Formula	Space group	Theory	Cell volume V (Z = 2) [Å³]
W2Ru2Cu3Ni	Cmmm	r2SCAN	208.1